Computed values

| Formula | Symmetry | System | Theory | Remark | Result |
|---|---|---|---|---|---|
| 2H delafossite InCuO2 | - | O_i, at the chemical potential limit most favorable to the defect | r²SCAN with HSE06 band edges | - | formation energy (charge +1, Fermi level at VBM) 0.24 eV; formation energy (charge 0, Fermi level at VBM) 0.83 eV; formation energy (charge -1, Fermi level at VBM) 2.72 eV |
| cubic Lu2O3 | - | Zr_Lu, lattice site 8a (0 0 0), growth environment most favourable for its incorporation | r²SCAN with HSE06 band edges | further charges may be stable | formation energy (charge +1, Fermi level at VBM) -4.16 eV; formation energy (charge 0, Fermi level at VBM) 0.22 eV; formation energy (charge -1, Fermi level at VBM) 5.93 eV |
| LiSeF5 | Cc | Li vacancy, in the growth that favours it most | r²SCAN with HSE06 band edges | further charges may be stable | formation energy (charge 0, Fermi level at VBM) 0.60 eV; formation energy (charge -1, Fermi level at VBM) 3.26 eV |
| monoclinic Al4Sc2Sr6O15 | No. 5 | Mg_Sc, at the chemical potential limit most favorable to the defect | r²SCAN with HSE06 band edges | - | formation energy (charge +1, Fermi level at VBM) 0.65 eV; formation energy (charge 0, Fermi level at VBM) 0.98 eV; formation energy (charge -1, Fermi level at VBM) 2.29 eV |